Simulation summary

| crystal | space group | case | functional | remark | result | measured |
|---|---|---|---|---|---|---|
| TaSb$_2$BiO$_{10}$ | #8 | external pressure of 8 GPa | HSE06@PBE | - | calculated minimum direct band gap 2.262 eV | - |
| ScZrNi4Al2 | P-6m2 | - | r²SCAN | - | C$_{33}$ 199.4 GPa; C$_{44}$ 51.93 GPa; Hill-averaged Poisson ratio 0.331; aggregate compressional wave velocity V$_P$ 5.929 km s⁻¹; isotropic aggregate V$_S$ 2.981 km s⁻¹; elastic Debye temperature θ$_D$ 408.9 K | - |
| La$_3$Si$_2$O$_8$F | #15 | - | r²SCAN | - | band gap pressure coefficient 32.2 meV/GPa; calculated volume deformation potential of the band gap a$_V$ -3.49 eV; calculated volume deformation potential of the minimum direct band gap -3.49 eV; hydrostatic bulk modulus 108 GPa | - |
| Na$_2$Cu$_2$Si$_4$O$_{11}$·2H$_2$O | #2 | - | r2SCAN+U | - | θ$_{CW}$ -33 K | - |
| ordered Mg$_{0.2}$Cd$_{0.8}$O | #82 | 300 K | r²SCAN | - | ω at 50% κ$_{ph}$ accumulation 39 cm^-1; ω at 90% κ$_{ph}$ accumulation 73 cm^-1 | - |
| AlSiP$_3$ | #62 | substitutional Ge on the P site (Ge$_{P}$), 8d site (0.11, 0.06, 0.61), growth conditions most favorable to the defect | r2SCAN with HSE06 band edges | - | defect formation enthalpy with the Fermi energy at midgap 1.40 eV | - |
| stannite HgCu$_2$GeS$_4$ | #121 | - | HSE06+SOC | - | intrinsic σ/τ along the a axis at 600 K 0.00010 ×10¹⁸ per Ω m s; intrinsic σ/τ along the a axis at 900 K 0.0072 ×10¹⁸ per Ω m s; σ$_{cc}$/τ at zero doping and T = 600 K 0.00010 ×10¹⁸ per Ω m s; σ$_{cc}$/τ at zero doping and T = 900 K 0.0069 ×10¹⁸ per Ω m s | - |
| SnBi$_2$K$_2$S$_6$ | #12 | - | r2SCAN+rVV10 shifted to the HSE06 gap | - | calculated blueshift of the absorption onset from the bandgap 0.40 eV; direct absorption onset at α = 10 μm⁻¹ 3.28 eV; direct-transition absorption coefficient α(589 nm) 0.00 per μm; maximum theoretical PV efficiency for a 0.5-micrometer-thick absorber (direct absorption only) 10.9 % | - |
| CsH2AsO4 | Fdd2 | - | HSE06 | - | electronic part of the relative permittivity (ε$_{el}$) 2.35; refraction index 1.53; linear birefringence 0.028; optical reflectivity at photon energies below E$_g$ 0.044; electronic polarisability 9.50 Å³ per formula unit | CsH2AsO4 (I-42d): refractive index = 1.54 (single crystal, at 694 nm, along c, 293 K) |
| Sn$_2$RhSr | #63 | - | r²SCAN | - | ΔH$_f$ -0.68 eV atom⁻¹ | - |
| Zn$_2$Rh$_4$FeTi | #123 | - | r²SCAN | metallic, and in good metals electrons carry most of the heat | Pugh's ductility index (B/G) 2.22; speed of longitudinal sound waves 5.83 km s⁻¹; shear sound velocity 3.09 km s⁻¹; Debye-averaged speed of sound 3.46 km s⁻¹; Debye temperature T$_D$ 432 K; κ$_L$,min 1.2 W/mK | - |
| IrTe$_6$Br$_3$ | #167 | substitutional S on the Br site (S$_{Br}$) | HSE06 | further charges may be stable | trap level E$_t$ − E$_v$ (+1/0) 0.05 eV; trap depth E$_c$ − E$_t$ (+1/0) 1.61 eV; trap level E$_t$ − E$_v$ (0/-1) 0.52 eV; trap depth E$_c$ − E$_t$ (0/-1) 1.15 eV | - |
| TaMnCu$_6$Se$_8$ | #216 | - | r²SCAN | - | electric field gradient V$_{zz}$ at Cu 0.85 ×10²¹ V/m²; EFG asymmetry parameter η at the Cu site 0.69; magnitude of the Cu quadrupole coupling constant 4.54 MHz; highest zero-field quadrupole resonance frequency of the Cu nuclei 2.44 MHz; electric field gradient V$_{zz}$ at Mn -0.02 ×10²¹ V/m²; EFG asymmetry parameter η at the Mn site 0.00 | - |
| I4/mmm NbPd3(112) on Pbcn BiVO4(010) | - | - | r2SCAN+rVV10 | this method failed a lab check: work of separation | work of separation W$_{sep}$ 1.70 J/m^2 | - |
| PaNi$_2$O$_6$ | #12 | - | r2SCAN+U | - | magnitude of the Ni spin magnetic moment with spin-orbit coupling 0.74 μ_B; net spin magnetisation including spin-orbit coupling 1.01 μB per formula unit | - |
| orthorhombic DyPaPo4 | Imm2, no. 44 | - | r2SCAN+rVV10 | - | mean atomic volume 32.8 A^3/atom | - |